First-principles data

GdZn2Ge2 in I4/mmm, No. 139
functional: PET-OMat-S (machine-learned potential)
bulk elastic modulus: 65 GPa

ullmannite-type PdSbS in P2_13, No. 198
functional: DFT (r2SCAN)
bulk elastic modulus: 95 GPa

C18H24CdN10O6 in P-1, No. 2
functional: r²SCAN+rVV10
bulk elastic modulus: 19 GPa

rock-salt lead monotelluride
functional: MS2
bulk elastic modulus: 43 GPa
measured: bulk modulus = 39.76 GPa (NaCl-type, 298 K, adiabatic)